Calculated properties

crystal	symmetry	method	unit cell volume (hexagonal axes) [Å³]	number of formula units Z
Ga4As3	R-3m	PET-OMat-S (machine-learned potential)	419.9	3